Calculated properties

Compound; Symmetry; System; Theory; Remark; Result
NaYIn2Cl6; R3, #146; using the NaScIn2Cl6 cell parameters; DFT (PBEsol); -; "lowest optical phonon frequency at Γ (imaginary shown as negative) 39.88 1/cm; relative permittivity εr (electronic contribution, averaged over directions) 3.899; zero-frequency electronic refractive index (directional average) 1.975; birefringence Δn (ne − no) -0.037"
Ti2Mn2Ir2GaAl; P-4m2; -; PET-OMat-S (machine-learned potential); -; lowest optical phonon frequency at Γ (imaginary shown as negative) 107.3 1/cm
CdHgZnTe3; Pmm2, #25; -; Stillinger-Weber (force field); -; lowest optical phonon frequency at Γ (imaginary shown as negative) 31.72 1/cm
Ca2Au2AsSb; P3m1, #156; -; PET-MAD-S 1.6 (machine-learned potential); -; lowest optical phonon frequency at Γ (imaginary shown as negative) 46.63 1/cm
Sc2RuMg2; I4/mmm, #139; -; DFT (PBEsol); -; lowest optical phonon frequency at Γ (imaginary shown as negative) 117.9 1/cm
Cr3Al; Fm-3m, #225; -; r2SCAN meta-GGA; doubtful; lowest optical phonon frequency at Γ (imaginary shown as negative) 216.9 1/cm
Ti8Fe2ZnCd; I4/mmm; -; r2SCAN meta-GGA; -; lowest optical phonon frequency at Γ (imaginary shown as negative) 108.2 1/cm
CuCd2InSe4; Cm; -; r2SCAN meta-GGA; -; lowest optical phonon frequency at Γ (imaginary shown as negative) 36.69 1/cm
Hf2Ni2Sn; Cmmm; -; DFT (PBEsol); -; lowest optical phonon frequency at Γ (imaginary shown as negative) 85.35 1/cm
InGaAs2; Cm, #8; (001) plane strained biaxially by -0.75%; r2SCAN meta-GGA; -; lowest optical phonon frequency at Γ (imaginary shown as negative) 42.22 1/cm
monoclinic Gd2O3; -; -; PET-OMat-S (machine-learned potential); -; lowest optical phonon frequency at Γ (imaginary shown as negative) 64.30 1/cm
TaNb2Mo3; P4/mmm, #123; -; DFT (PBEsol); -; "lowest optical phonon frequency at Γ (imaginary shown as negative) 77.02 1/cm; basal-plane resistivity due to electron-phonon scattering at 300 K 4.253 micro-ohm cm; ρc (phonon-limited, 300 K) 5.120 micro-ohm cm; λ 0.271; electron mean free path at 300 K 15.67 nm"
Li3TaO4; C2/m, #12; (001) plane strained biaxially by -2%; DFT (PBEsol); -; "lowest optical phonon frequency at Γ (imaginary shown as negative) 119.1 1/cm; relative permittivity εr (electronic contribution, averaged over directions) 4.067; zero-frequency electronic refractive index (directional average) 2.017"
KTlPb2Br6; R3, #146; using the KTlSn2Br6 cell parameters; r2SCAN meta-GGA; -; lowest optical phonon frequency at Γ (imaginary shown as negative) 32.83 1/cm
KAlTe2; C2/c; -; DFT (PBEsol); -; "lowest optical phonon frequency at Γ (imaginary shown as negative) 14.04 1/cm; relative permittivity εr (electronic contribution, averaged over directions) 5.482; zero-frequency electronic refractive index (directional average) 2.341"
Cd2Sn2AsSb3; C2, #5; uniaxial strain ε = -1.5% along [100]; GAM; -; lowest optical phonon frequency at Γ (imaginary shown as negative) 37.04 1/cm